Computed values

- Fr$_{4}$VS$_{4}$ [P4$_{2}$/nmc]: r2SCAN+rVV10 Curie point T$_{c}$ 6.3 K, mean-field estimate of the ordering temperature 8.3 K, Weiss temperature 8.3 K, magnon bandwidth W 9.2 meV, spin wave stiffness D 40 meV Å², exchange stiffness constant 0.05 pJ/m